{"formula": "rhombohedral Sc2Te3", "sg": "No. 148", "xc": "r²SCAN+rVV10", "effective mass of electrons [m0]": 1.00}
{"formula": "monoclinic K2SrCeTe4", "sg": "No. 10", "xc": "r²SCAN+rVV10", "effective mass of electrons [m0]": 32.00}
{"formula": "rhombohedral BaCaBiBr", "sg": "No. 166", "case": "-4.5% uniaxial strain along [1-100], other dimensions held", "xc": "r2SCAN", "remark": "doubtful", "effective mass of electrons [m0]": 0.69}
{"formula": "tetragonal MgZnSi2As4", "sg": "No. 82", "xc": "PBEsol", "remark": "doubtful", "effective mass of electrons [m0]": 0.15}
{"formula": "monoclinic Mo3S2SeTe3", "sg": "No. 8", "xc": "r²SCAN+rVV10", "effective mass of electrons [m0]": 0.60}
{"formula": "tetragonal ThNAt", "sg": "No. 129", "xc": "r²SCAN+rVV10", "effective mass of electrons [m0]": 0.87}
{"formula": "Rb2CoCl4", "sg": "Pnma", "xc": "r²SCAN+U+rVV10", "effective mass of electrons [m0]": 16.00}
{"formula": "triclinic Cu2ZnSnO4", "sg": "No. 1", "xc": "BLYP", "effective mass of electrons [m0]": 0.46}
{"formula": "triclinic C10H21ClCuN3Si", "sg": "No. 2", "xc": "r²SCAN+rVV10", "effective mass of electrons [m0]": 2.30}
{"formula": "triclinic C12H10Br2N2Zn", "sg": "No. 2", "xc": "r²SCAN+rVV10", "effective mass of electrons [m0]": 4.00}
{"formula": "monoclinic CuAuSe2S2", "sg": "No. 11", "xc": "r2SCAN", "effective mass of electrons [m0]": 0.68}
{"formula": "orthorhombic MgLu2O4", "sg": "No. 64", "xc": "mBJ", "effective mass of electrons [m0]": 0.45}
{"formula": "monoclinic IrTaO4", "sg": "No. 13", "xc": "r2SCAN", "effective mass of electrons [m0]": 0.67}
{"formula": "rhombohedral CsIClF", "sg": "No. 160", "xc": "r²SCAN+rVV10", "effective mass of electrons [m0]": 1.30}
{"formula": "monoclinic CsCaMnCl5", "sg": "No. 15", "xc": "r²SCAN+U+rVV10", "effective mass of electrons [m0]": 1.10}
{"formula": "rhombohedral KBrI6", "sg": "No. 166", "xc": "PBEsol", "effective mass of electrons [m0]": 0.21}
{"formula": "monoclinic Sr2IF3", "sg": "No. 12", "xc": "r2SCAN", "effective mass of electrons [m0]": 0.78}
{"formula": "orthorhombic AgBTeSe", "sg": "No. 24", "xc": "PBEsol", "effective mass of electrons [m0]": 0.20}
{"formula": "cubic NaSr2TcH6", "sg": "No. 225", "xc": "r2SCAN", "effective mass of electrons [m0]": 0.95}
{"formula": "monoclinic LiSrGaP2", "sg": "No. 12", "xc": "r2SCAN", "effective mass of electrons [m0]": 0.35}
{"formula": "rhombohedral CdCN2", "sg": "No. 166", "xc": "rev-vdW-DF2", "remark": "doubtful", "effective mass of electrons [m0]": 0.67}
{"formula": "tetragonal Pb4CdS4Te", "sg": "No. 87", "case": "+0.5% uniaxial strain along [100]", "xc": "r2SCAN", "effective mass of electrons [m0]": 0.24}
{"formula": "rhombohedral NaAg2CrBr6", "sg": "No. 146", "xc": "r²SCAN+U+rVV10", "effective mass of electrons [m0]": 3.20}
{"formula": "cubic K6O(AsO4)Cl", "sg": "No. 216", "xc": "r2SCAN", "effective mass of electrons [m0]": 0.50}